First-principles data

r2SCAN run on rhodium hydride (Rh3H8) (I4/mmm) finished: ρ = 7.15 g/cm3, energy relative to the most stable decomposition products = -31 meV per atom, cohesive energy per atom = 3.21 eV per atom, density of states at the Fermi level = 0.14 per eV per atom
r2SCAN run on Heusler Fe2TiSn (Fm-3m) finished: ρ = 8.01 g/cm3, energy relative to the most stable decomposition products = 69 meV per atom, cohesive energy per atom = 4.43 eV per atom, density of states at the Fermi level = 0.55 per eV per atom
r2SCAN+rVV10 run on RbBr2F (P4/mmm) finished: ρ = 3.81 g/cm3, energy relative to the most stable decomposition products = 5 meV per atom, cohesive energy per atom = 2.65 eV per atom
r2SCAN run on Mg2Ba2NaSb2As (P63/mmc) finished: ρ = 4.33 g/cm3, energy relative to the most stable decomposition products = 84 meV per atom, cohesive energy per atom = 3.05 eV per atom
r2SCAN+U run on barium nickel manganese oxide (Ba2NiMnO6) (Fm-3m) finished: ρ = 6.44 g/cm3
optB86b-vdW run on PbSb2Te4 (R-3m) finished: ρ = 6.95 g/cm3, energy relative to the most stable decomposition products = -9 meV per atom
PBE run on CeNiSi2 (Cmcm) finished: ρ = 6.23 g/cm3, energy relative to the most stable decomposition products = -46 meV per atom, cohesive energy per atom = 5.39 eV per atom, density of states at the Fermi level = 1.00 per eV per atom; vs measured: density = 6.12 g/cm³ (CeNiSi2 type, X-ray density, X-ray diffraction)
r2SCAN run on barium hydride (BaH2) (P4/nmm) finished: ρ = 4.11 g/cm3, energy relative to the most stable decomposition products = 23 meV per atom, cohesive energy per atom = 2.85 eV per atom; vs measured: BaH2 (Pnma): density = 4.21 g/cm³ (273 K, printed as specific gravity)
r2SCAN run on Co2GeSi2 (P-3m1) finished: ρ = 6.69 g/cm3, cohesive energy per atom = 4.71 eV per atom, density of states at the Fermi level = 0.346 per eV per atom
r2SCAN run on sodium lead phosphide (NaPbP) (P63mc) finished: ρ = 5.32 g/cm3, energy relative to the most stable decomposition products = 8 meV per atom, cohesive energy per atom = 2.76 eV per atom
r2SCAN+rVV10 run on Cr3S2Cl2 (P-1) finished: ρ = 3.65 g/cm3, cohesive energy per atom = 3.97 eV per atom
r2SCAN+rVV10 run on Cs2ThI6 (Fm-3m) finished: ρ = 4.91 g/cm3, energy relative to the most stable decomposition products = -60 meV per atom, cohesive energy per atom = 3.49 eV per atom
r2SCAN run on potassium copper fluoride (K3Cu4F12) (I4mm) finished: ρ = 4.03 g/cm3, cohesive energy per atom = 3.70 eV per atom, density of states at the Fermi level = 0.19 per eV per atom
r2SCAN run on intermetallic BaSc2Ti3Ru4 (P4/nmm) finished: ρ = 5.86 g/cm3, cohesive energy per atom = 5.53 eV per atom, density of states at the Fermi level = 0.38 per eV per atom
r2SCAN run on Tc3B4C (P-6m2) finished: ρ = 7.91 g/cm3, energy relative to the most stable decomposition products = 25 meV per atom, cohesive energy per atom = 6.75 eV per atom, density of states at the Fermi level = 0.23 per eV per atom
r2SCAN+rVV10 run on cobalt tin selenide (CoSn3Se8) (P-3m1) finished: ρ = 6.21 g/cm3, energy relative to the most stable decomposition products = 50 meV per atom, cohesive energy per atom = 3.46 eV per atom, density of states at the Fermi level = 0.14 per eV per atom